PBE+U run on EuCu12Zn (Fm-3c) finished: cell volume (Z = 8) = 1604 Å³, volume per atom = 14.32 Å³
GFN1-xTB (tight binding) run on NbWS2Se2 (P3m1, trigonal) finished: cell volume V = 105.4 Å³, number of atoms in the cell = 6
SevenNet-0 (machine-learned potential) run on Nb2CIn MAX phase (P63/mmc) finished: unit cell volume = 129.3 Å³, number of atoms in the cell = 8
DFT (PBEsol) run on ZnMg2CdS3Se (Cm, monoclinic) finished: conventional cell volume (16 atoms) = 368.2 Å³
HSE06 hybrid DFT run on Rh2Al4O9 (C2/m, monoclinic) finished: unit cell volume (Z = 4) = 606.0 Å³, volume per atom = 10.10 Å³
PET-MAD-S 1.6 (machine-learned potential) run on Hf4Si2GeZn (P-6m2, hexagonal) finished: cell volume V (8 atoms) = 156.4 Å³, volume per atom = 19.55 Å³
optB86b-vdW run on CdCuI3 (P-3m1, trigonal) finished: volume of the conventional unit cell = 319.9 Å³, number of formula units Z = 2
HSE12s run on PtNiAuGa (P4mm) finished: volume of the conventional unit cell (Z = 1) = 56.46 Å³, volume per atom = 14.12 Å³
r2SCAN meta-GGA run on Ag2SrGe2 (I4/mmm, tetragonal) finished: conventional cell volume (Z = 2) = 214.8 Å³
DFT (PBEsol) run on VCo5Al2 (R-3m) (remark: doubtful) finished: cell volume (hexagonal axes, 24 atoms) = 268.5 Å³
r²SCAN+D3(BJ)-ATM run on C2H6Br2SSe (P2_1/c, monoclinic) finished: unit-cell volume (48 atoms) = 727.1 Å³
rVV10 run on Mo2S3Te (C2/m, monoclinic) finished: volume of the conventional unit cell = 496.8 Å³, number of formula units Z = 4
r2SCAN meta-GGA run on Os2Ru6ThLa3 (R-3m, rhombohedral) finished: unit cell volume (hexagonal axes, Z = 6) = 1366 Å³
r²SCAN+rVV10 run on Li4Al3Sb2Te2I3 (I-4m2) finished: volume of the conventional unit cell = 848.4 Å³, number of atoms in the cell = 28, volume per atom = 30.30 Å³
optPBE-vdW run on LaSe2Cl2 (C2/m, monoclinic) finished: volume of the conventional unit cell (20 atoms) = 621.5 Å³, volume per atom = 31.07 Å³
r2SCAN meta-GGA run on Sr3In11 (Immm) finished: unit cell volume (28 atoms) = 796.6 Å³
PET-OMat-S (machine-learned potential) run on TiTaSi4 (Amm2) finished: unit-cell volume (Z = 2) = 176.3 Å³, volume per atom = 14.69 Å³
DFT (PBE) run on In7V4Er4 (I4/mmm, tetragonal) finished: volume of the unit cell = 1381 Å³, number of atoms in the cell = 60
PET-OMAD-S (machine-learned potential) run on PdTe2 (palladium ditelluride) (Pa-3, cubic) finished: conventional cell volume = 285.8 Å³, number of atoms in the cell = 12
r2SCAN meta-GGA run on In2ZrHf3C2 (P3m1, trigonal) finished: unit cell volume = 142.3 Å³, number of formula units Z = 1
DFT (PBEsol) run on Bi2Sc2Rb2Te (I4/mmm, tetragonal) finished: cell volume V (Z = 2) = 521.3 Å³
r2SCAN meta-GGA run on Ni2TeBr2 (R3m, rhombohedral) finished: unit cell volume (hexagonal axes) = 345.8 Å³, number of atoms in the cell = 15, volume per atom = 23.05 Å³
vdW-DF3-opt2 run on HfPb2O4 (I4/mmm, tetragonal) finished: volume of the conventional unit cell (14 atoms) = 217.4 Å³
r2SCAN meta-GGA run on hexagonal rhenium diboride finished: unit cell volume = 54.42 Å³, number of atoms in the cell = 6
revTPSS run on Pt3Si (C2/m) finished: unit cell volume = 232.5 Å³, number of atoms in the cell = 16, volume per atom = 14.53 Å³
vdW-DF2 run on HgZnTe2 (P63mc) finished: cell volume (8 atoms) = 299.3 Å³
r2SCAN meta-GGA run on YCs3Sb2 (Ibam, orthorhombic) finished: unit cell volume = 1231 Å³, number of formula units Z = 4
r²SCAN+rVV10 run on C10H12CdN10O12 (P-1, triclinic) finished: unit cell volume = 422.6 Å³, number of formula units Z = 1, volume per atom = 9.390 Å³
MACE-MPA-0 (machine-learned potential) run on Ag9Cr2Ti (P4/mmm, tetragonal) finished: unit cell volume = 214.5 Å³, number of atoms in the cell = 12
HSE06 hybrid DFT run on Al2ZnLaSi (Fmm2, orthorhombic) finished: unit-cell volume (Z = 4) = 389.4 Å³
SG4 run on PdPt6Mg (Fm-3m, cubic) finished: unit cell volume = 474.8 Å³, number of formula units Z = 4
mBEEF run on ScPd5Sb (P4/mmm) finished: unit-cell volume (7 atoms) = 118.3 Å³